DFT results

| Compound | Symmetry | Method | Remark | Result |
|---|---|---|---|---|
| Sr2AcPaP4 | P2/m | r2SCAN+rVV10 | - | electric field gradient Vzz at Ac 14.5 ×10²¹ V/m²; electric field gradient asymmetry η at the actinium nucleus 0.83 |
| Ba2Ti2O5 | Imma | r2SCAN+U | - | number of electrons in occupied 5p states per Ba atom 5.9; occupied Ba 5p band center relative to the Fermi level -13.35 eV; number of electrons in occupied 3d states per Ti atom 2.2; occupied Ti 3d band center relative to the Fermi level -4.17 eV; number of electrons in occupied 2p states per O atom 5.1; occupied O 2p band center relative to the Fermi level -4.88 eV |
| CsNaMgTe2 | C2/m | r2SCAN+rVV10 | - | effective hole mass parallel to b 0.60 m0; mh* at 10° from [10−1] 7.1 m0; mh* at 10° from [101] 11 m0 |
| Al-Zr-Ti-O glass (cation ratio Al:Zr:Ti = 56:39:5) | - | r2SCAN+rVV10 | a learned potential made the glass | dens. 4.24 g/cm3 |